trigonal SiO₂(101̄0) grown on InGaZnO₄(112̄0); r2SCAN+rVV10; shortest interfacial contact distance: 1.64 angstrom
C2/m AlNbO4(001) on Fd-3m Si(100); r2SCAN+rVV10; shortest interfacial contact distance: 1.72 angstrom
Cu₆Sn₅(110) grown on TiH₂(101); r2SCAN+rVV10; shortest interfacial contact distance: 1.68 angstrom
FeAl₆(001) grown on cubic ZnS(110); r2SCAN+rVV10; shortest interfacial contact distance: 2.30 angstrom; interface dipole Δ: -0.0716 eV
Cu₃TaSe₄(110) grown on LaGaO₃(100); r2SCAN+rVV10; shortest interfacial contact distance: 1.95 angstrom
Pb₂ZrTiO₆(100) [perovskite (110)] grown on YScO₃(001); r2SCAN+rVV10; shortest interfacial contact distance: 1.94 angstrom
Fm-3m TbAs(100) on P43212 Cu2S(101); r2SCAN+rVV10; shortest interfacial contact distance: 2.33 angstrom; interface dipole Δ: -0.556 eV
P-62m TaN(10-10) on Pnma CaZrO3(001), fit 2; r2SCAN+rVV10; shortest interfacial contact distance: 1.92 angstrom
Cmcm ScSi(010) on Fm-3m Cs2PtCl6(111); r2SCAN+rVV10; shortest interfacial contact distance: 2.45 angstrom; interface dipole Δ: -3.17 eV
TaN(112̄0) (P6̄2m) grown on ScPt₃(100); r2SCAN+rVV10; shortest interfacial contact distance: 2.08 angstrom
Pm-3m TiTc(110) on Fm-3m CaS(100); r2SCAN+rVV10; shortest interfacial contact distance: 2.48 angstrom; interface dipole Δ: 2.34 eV
Au(100) grown on Cu₃VSe₄(100); r2SCAN+rVV10; shortest interfacial contact distance: 2.58 angstrom
Ta(110) grown on KTbS₂(101̄4); r2SCAN+rVV10; shortest interfacial contact distance: 2.52 angstrom; interface dipole Δ: 2.19 eV
monoclinic MoO₂(010) grown on InSb(100); r2SCAN+rVV10; shortest interfacial contact distance: 2.13 angstrom; interface dipole Δ: 1.72 eV
Im-3m Cr(100) on R-3m CuAlO2(01-12); r2SCAN+rVV10; shortest interfacial contact distance: 1.98 angstrom; interface dipole Δ: 0.38 eV
AlTi₄N₃(0001) grown on Zn₂SnO₄(101) [spinel (111)]; r2SCAN+rVV10; shortest interfacial contact distance: 2.05 angstrom; interface dipole Δ: 0.902 eV
YPt₃(100) grown on AgInO₂(011̄2); r2SCAN+rVV10; shortest interfacial contact distance: 2.15 angstrom; interface dipole Δ: -0.659 eV
TiGe₂(111) grown on CuGaO₂(011̄2); r2SCAN+rVV10; shortest interfacial contact distance: 2.20 angstrom; interface dipole Δ: 0.11 eV
tetragonal YSi₂(103) grown on Y₂SiO₅(111̄); r2SCAN+rVV10; shortest interfacial contact distance: 2.24 angstrom; interface dipole Δ: 1.77 eV
LaCu₂(0001) grown on GaP(110); r2SCAN+rVV10; shortest interfacial contact distance: 2.23 angstrom; interface dipole Δ: -0.40 eV
Pnnm Ti2Se(100) on Fd-3m La2Hf2O7(110); r2SCAN+rVV10; shortest interfacial contact distance: 1.84 angstrom; interface dipole Δ: 1.00 eV
hexagonal YSi₂(112̄0) grown on TaVO₅(010); r2SCAN+rVV10; shortest interfacial contact distance: 1.71 angstrom; interface dipole Δ: -2.31 eV
hexagonal C(0001) grown on Li₃P(0001); r2SCAN+rVV10; shortest interfacial contact distance: 2.94 angstrom; interface dipole Δ: 1.08 eV
Ccce AuSn4(010) on F-43m CdTe(100); r2SCAN+rVV10; shortest interfacial contact distance: 2.86 angstrom; interface dipole Δ: -0.14 eV
Zr(101̄0) grown on Zn₂SnO₄(101) [spinel (111)]; r2SCAN+rVV10; shortest interfacial contact distance: 2.14 angstrom; interface dipole Δ: -0.19 eV
P63/mcm Hf5Ge3(10-10) on P4/nmm SrTiN2(001); r2SCAN+rVV10; shortest interfacial contact distance: 2.11 angstrom; interface dipole Δ: 2.63 eV
R-3c LaCuO3(10-14) on Amm2 BaTiO3(010); r2SCAN+rVV10; shortest interfacial contact distance: 1.98 angstrom; interface dipole Δ: 0.179 eV
CoPt(101) grown on NbBO₄(110); r2SCAN+rVV10; shortest interfacial contact distance: 1.94 angstrom
InP(100) grown on SnO(001); r2SCAN+rVV10; shortest interfacial contact distance: 2.40 angstrom
CaTiO₃(100) grown on BiAlO₃(112̄0); r2SCAN+rVV10; shortest interfacial contact distance: 1.86 angstrom
Pd(100) grown on Ga₄GeO₈(201̄); r2SCAN+rVV10; shortest interfacial contact distance: 2.18 angstrom; interface dipole Δ: -0.546 eV
Rh(100) grown on Ag₂O₃(010); r2SCAN+rVV10; shortest interfacial contact distance: 1.97 angstrom; interface dipole Δ: -1.09 eV